Formula; Space group; Functional; Unit cell volume [Å³]; Number of formula units Z
cubic Cs2GeF6; #225; HSE06; 759.2; 4